Simulation summary

Within r2SCAN+D4, antifluorite lithium telluride in Fm3̄m is found to have a unit cell volume of 272.9 Å³ and a number of atoms in the cell of 12.
Within r2SCAN+rVV10, CsMo30Sb12P24 in Pm is found to have a unit cell volume (67 atoms) of 1282 Å³ and a volume per atom of 19.13 Å³.
Within PBEsol, Cs₂PtCl₄IBr in I4mm is found to have a cell volume of 570.7 Å³, a number of formula units Z of 2 and a volume per atom of 31.71 Å³.
Within r2SCAN+rVV10, Cs6O2Te in P31m is found to have a unit cell volume (9 atoms) of 369.7 Å³ and a volume per atom of 41.08 Å³.
LiGaHfBr₆ in P3̄1c was studied in r2SCAN+rVV10, where its cell volume V (18 atoms) equals 530.6 Å³.
Within r2SCAN, CdCoMnSe₄ in Imma is found to have a cell volume V of 607.0 Å³, a number of atoms in the cell of 28 and a volume per atom of 21.68 Å³.
Within AM05, Ge5Sb3 in Pm-3m is found to have a conventional cell volume (8 atoms) of 180.5 Å³.
Within r2SCAN, Ni₂Rh₄IrPt₂ in C2/m is found to have a unit-cell volume of 244.8 Å³ and a number of formula units Z of 2.
yttrium fluoride in P3̄m1 was studied in PET-OMAD-S (machine-learned potential), where its unit cell volume equals 57.59 Å³ and its number of formula units Z equals 1.
Fe₃Pd₂ in P4/mmm was studied in SevenNet-l3i5 (machine-learned potential), where its unit cell volume (10 atoms) equals 134.9 Å³.
Within rMS-RPBEl, RhIn₂ in Fm3̄m is found to have a unit cell volume of 253.8 Å³ and a number of formula units Z of 4.
Within r2SCAN, IrAl8 in I4/mmm is found to have a cell volume (Z = 2) of 273.9 Å³.
Within PBE+U, EuPdZn₂In₂ in Cmcm is found to have a unit cell volume (Z = 4) of 536.4 Å³ and a volume per atom of 22.35 Å³.
Within PBEsol, Au₃Ge in Pmmn is found to have a cell volume of 137.8 Å³ and a number of atoms in the cell of 8.
Co2FeSi in Fm-3m was studied in LDA, where its unit cell volume (16 atoms) equals 166.0 Å³ and its volume per atom equals 10.38 Å³.
Within PBE, ordered PbZr₀.₅Ti₀.₅O₃ in P4/mmm is found to have a cell volume V of 137.5 Å³ and a number of atoms in the cell of 10.
ordered Ga₀.₅Al₀.₅As in Cm was studied in MACE-MPA-0 (machine-learned potential), where its unit cell volume (16 atoms) equals 378.2 Å³ and its volume per atom equals 23.64 Å³.
W₂Ir₃Co₃ in Amm2 was studied in TPSS (remark: doubtful), where its unit cell volume equals 209.9 Å³, its number of atoms in the cell equals 16 and its volume per atom equals 13.12 Å³.
Within r2SCAN+rVV10, LaGaP in C2/m is found to have a unit cell volume (Z = 4) of 297.4 Å³.
BiCuP2Se6 in R-3 was studied in r2SCAN+rVV10, where its unit cell volume (hexagonal axes) equals 1513 Å³, its number of atoms in the cell equals 60 and its volume per atom equals 25.21 Å³.
Within rev-vdW-DF2, romarchite (tin monoxide) is found to have a cell volume V of 71.66 Å³ and a number of atoms in the cell of 4.
PbSn₂Te₃ in Immm was studied in PBEsol (remark: doubtful: it relaxed to a cell whose proportions differ from the given one's by over 8%), where its volume of the conventional unit cell (Z = 2) equals 383.0 Å³.
Within r2SCAN+rVV10, SrPuBr₆ in R3̄ is found to have a unit-cell volume (hexagonal axes) of 835.7 Å³, a number of atoms in the cell of 24 and a volume per atom of 34.82 Å³.
Within r2SCAN, Y6WO12 in R-3 is found to have a cell volume (hexagonal axes) of 769.5 Å³ and a number of formula units Z of 3.